Compound	Symmetry	System	Theory	Remark	E_form (EF at midgap) [eV]
Cu2CdSiSe3S	#8	In_Cd center, in the growth regime where the defect forms most readily	r2SCAN with HSE06 band edges	-	0.53
Mg2Si2AsP3	C2	O on P's site, site 2b at 0 0.72 0.5, in the growth that favours it most	r2SCAN with HSE06 band edges	-	2.06
LiCaYBr6	#163	V_Li center, in the growth regime where the defect forms most readily	r2SCAN+rVV10 with HSE06 band edges	further charges may be stable	0.27
Al2CS	#122	S_C center, in the growth regime where the defect forms most readily	r2SCAN with HSE06 band edges	further charges may be stable	-0.28
Sn(PF6)F	P1	S on F's site, site 1a at 0.03 0.95 0.43, in the growth that favours it most	r2SCAN+rVV10 with HSE06 band edges	further charges may be stable	1.48
10H-ZnS	P63mc	interstitial Zn, in the growth that favours it most	r2SCAN with HSE06 band edges	further charges may be stable	2.09
ZnZrNb2O8	#3	V_Zr center, in the growth regime where the defect forms most readily	r2SCAN with HSE06 band edges	further charges may be stable	3.38
Mg2AsN3	Cmc21	Li on Mg's site, in equilibrium with the phases into which the crystal would decompose	r2SCAN with HSE06 band edges	further charges may be stable	1.57